When Al5Sn in Cmmm is calculated with HSE06, the unit-cell volume is 217.7 Å³, the number of atoms in the cell is 12 and the volume per atom is 18.15 Å³.
We ran PBEsol on MnFePtNi5 in P4/mmm and found that its unit-cell volume (Z = 1) is 91.81 Å³ and its volume per atom is 11.48 Å³.
We ran r²SCAN+rVV10 on Fr₃BP₂ in P2₁/c and found that its unit-cell volume (24 atoms) is 952.8 Å³.
We ran PBEsol on Sc₅P₄Se in I4/m and found that its unit-cell volume (Z = 2) is 368.5 Å³ and its volume per atom is 18.42 Å³.
We ran SevenNet-0+D3(BJ) (machine-learned potential) on SbI3Cl7F in P1 and found that its unit-cell volume is 380.8 Å³ and its number of formula units Z is 1.
When ScGaO₂ in P2₁/m is calculated with r2SCAN, the unit-cell volume (72 atoms) is 978.5 Å³.
We ran r2SCAN on Rb2CuAgHfTe4 in C222 and found that its unit-cell volume (Z = 2) is 607.2 Å³ and its volume per atom is 33.73 Å³.
We ran PET-OMAD-S (machine-learned potential) on lanthanum stannate pyrochlore and found that its unit-cell volume is 1235 Å³, its number of atoms in the cell is 88 and its volume per atom is 14.04 Å³.
When Heusler TiNi₂Al is calculated with PET-OMat-S (machine-learned potential), the unit-cell volume is 204.0 Å³ and the number of formula units Z is 4.
When LaCo₂Ge₂ in I4/mmm is calculated with HSE06, the unit-cell volume is 167.5 Å³ and the number of formula units Z is 2.
We ran r2SCAN on MgSb₂O₆ (magnesium antimonate) in P3̄1m and found that its unit-cell volume (Z = 1) is 105.0 Å³.
When CrMnCoSi in F4̄3m is calculated with MACE-MPA-0 (machine-learned potential), the unit-cell volume is 178.5 Å³ and the number of formula units Z is 4.
We ran r2SCAN on Rb2CuCl6 in C2/c and found that its unit-cell volume (Z = 4) is 1154 Å³.
We ran PBEsol on RuSn₄ in Ccce and found that its unit-cell volume is 455.1 Å³ and its number of atoms in the cell is 20.
When ScCu₂Au₂Sn in Imm2 is calculated with r2SCAN, the unit-cell volume (12 atoms) is 205.9 Å³ and the volume per atom is 17.16 Å³.
We ran r2SCAN on Cs₂ZnSn in Cmcm and found that its unit-cell volume (Z = 4) is 706.2 Å³ and its volume per atom is 44.14 Å³.
We ran r2SCAN on Ta₃AuAl₂C in Fd3̄m and found that its unit-cell volume (Z = 16) is 1658 Å³.
When SrGdBi in I4/mmm is calculated with r²SCAN+rVV10, the unit-cell volume (12 atoms) is 413.8 Å³ and the volume per atom is 34.48 Å³.
When HfZrGe2O8 in Cm is calculated with MACE-MPA-0 (machine-learned potential), the unit-cell volume (24 atoms) is 304.5 Å³.
When Zr4PdPt in P4/mmm is calculated with optB88-vdW, the unit-cell volume is 120.3 Å³ and the number of formula units Z is 1.
When TaNbReB4 in Imm2 is calculated with r2SCAN, the unit-cell volume (Z = 2) is 141.3 Å³ and the volume per atom is 10.09 Å³.
We ran PBEsol on Au₅Ni₃Sn₈ in P3̄m1 and found that its unit-cell volume is 319.2 Å³ and its number of formula units Z is 1.
When Sb₃GaN₂As₂ in Amm2 is calculated with LDA, the unit-cell volume (16 atoms) is 307.5 Å³.
We ran r²SCAN+D4 on rhombohedral antimony in R3̄m and found that its unit-cell volume (hexagonal axes, 6 atoms) is 185.4 Å³.
When Na₄AuIBrCl in P2/m is calculated with PBEsol, the unit-cell volume (8 atoms) is 213.4 Å³.
We ran PET-OMat-S (machine-learned potential) on MgZnSe₂ in R3m and found that its unit-cell volume (hexagonal axes) is 303.5 Å³, its number of formula units Z is 3 and its volume per atom is 25.29 Å³.
When NaAgF₃ in Pm3̄m is calculated with SevenNet-0 (machine-learned potential), the unit-cell volume is 82.07 Å³ and the number of formula units Z is 1.
When W₂Mo₂GeSi₇ in P4mm is calculated with MACE-MPA-0 (machine-learned potential), the unit-cell volume is 164.6 Å³ and the number of formula units Z is 1.
We ran PBE+D3(BJ) on CdSnO2 in Imma and found that its unit-cell volume is 272.7 Å³ and its number of atoms in the cell is 16.
We ran r2SCAN on KTlAu₄Nb₂S₈ in Pm and found that its unit-cell volume is 432.9 Å³ and its number of formula units Z is 1.
We ran r²SCAN+rVV10 on Bi3SbTe6 in R-3m and found that its unit-cell volume (hexagonal axes) is 2071 Å³, its number of atoms in the cell is 60 and its volume per atom is 34.51 Å³.
When rock-salt CaS in Fm-3m is calculated with LDA, the unit-cell volume is 173.1 Å³ and the number of formula units Z is 4.